β-quartz-type BeF₂ by DFT (LDA) -> energy difference ΔE with respect to the P3121 phase 16.12 meV/atom
β-cristobalite SiO₂ (#122) by DFT (LDA) -> energy difference ΔE with respect to the P3121 phase 11.40 meV/atom